DFT results

Crystal & Symmetry & Case & Functional & Remark & Result \\
\hline
Sr3Ta6Si4O26 & P-62m & Fe on Ta's site & hybrid DFT (HSE06) & further charges may be stable & transition level ε(2-/3-) measured from the VBM 4.20 eV; transition level ε(2-/3-) measured down from the CBM 0.51 eV \\
Ag$_{2}$Al$_{2}$Se$_{3}$S & #5 & substitutional N impurity at the S site (N$_{\mathrm{S}}$) & hybrid DFT (HSE06) & - & acceptor ionization energy (0/-) 0.45 eV; transition level ε(0/-) measured down from the CBM 2.06 eV \\
hafnium rhodium iridium arsenide (Hf$_{2}$RhIrAs$_{2}$) & #6 & substitutional Ge impurity at the As site (Ge$_{\mathrm{As}}$), on the 1b lattice site at 0.62, 0.5, 0.38 & hybrid DFT (HSE06) & - & acceptor ionization energy (0/-) 0.01 eV; transition level ε(0/-) measured down from the CBM 0.55 eV \\
Cu$_{2}$CdGeTeS$_{3}$ & #8 & substitutional F impurity at the Te site (F$_{\mathrm{Te}}$) & hybrid DFT (HSE06) & - & transition level ε(+/-) measured from the VBM 0.91 eV; transition level ε(+/-) measured down from the CBM 0.29 eV \\
B1 ScN & - & substitutional Mg impurity at the Sc site (Mg$_{\mathrm{Sc}}$) & r²SCAN with HSE06 band edges & - & acceptor ionization energy (0/-) 0.00 eV; transition level ε(0/-) measured down from the CBM 0.92 eV \\
Li$_{5}$La$_{5}$Si$_{4}$N$_{12}$ & #117 & substitutional Al impurity at the Si site (Al$_{\mathrm{Si}}$) & hybrid DFT (HSE06) & - & acceptor ionization energy (0/-) 0.66 eV; transition level ε(0/-) measured down from the CBM 2.88 eV \\
indium gallium zinc oxide (InGaZnO$_{4}$) & #10 & pair made of a missing In atom and a substitutional N impurity at the O site (V$_{\mathrm{In}}$–N$_{\mathrm{O}}$), chemically ordered alloy & hybrid DFT (HSE06) & - & transition level ε(+/0) measured from the VBM 2.30 eV; donor ionization energy (+/0) 0.68 eV; transition level ε(0/3-) measured from the VBM 2.53 eV; transition level ε(0/3-) measured down from the CBM 0.46 eV \\
gallium sulfide (Ga$_{2}$S$_{3}$) & #44 & S interstitial (S$_{\mathrm{i}}$) & hybrid DFT (HSE06) & further charges may be stable & transition level ε(0/2-) measured from the VBM 2.21 eV; transition level ε(0/2-) measured down from the CBM 0.38 eV \\
Lu$_{6}$Ge$_{4}$O$_{17}$ & #13 & Ge-on-Lu antisite (Ge$_{\mathrm{Lu}}$), 4g site at (0.33, 0.41, 0.69) & hybrid DFT (HSE06) & further charges may be stable & transition level ε(+/-) measured from the VBM 3.59 eV; transition level ε(+/-) measured down from the CBM 1.78 eV \\
aluminum nitride (AlN) & - & pair made of a missing Al atom and a substitutional C impurity at the N site (V$_{\mathrm{Al}}$–C$_{\mathrm{N}}$) & DFT (r2SCAN) & C_N–v_Al can rearrange into a lower defect & transition level ε(2-/3-) measured from the VBM 2.65 eV \\
K3PaSn2S6 & C2/m & S vacancy, site 4i at 0.26 0 0.71 & DD-RSH-CAM & - & transition level ε(2+/+) measured from the VBM 0.62 eV; transition level ε(2+/+) measured down from the CBM 2.03 eV \\
Ga2TeS4 & I4/m & interstitial H & hybrid DFT (HSE06) & further charges may be stable & transition level ε(+/-) measured from the VBM 1.66 eV; transition level ε(+/-) measured down from the CBM 0.93 eV \\